DFT-r2SCAN predicts that ScReZn in P3m1 has a magnetic moment of 0.00 μB per formula unit.
DFT-r2SCAN predicts that Ag$_2$GaBO$_4$ in P2$_1$/c, #14 has a magnetic moment of 0.00 μB per formula unit.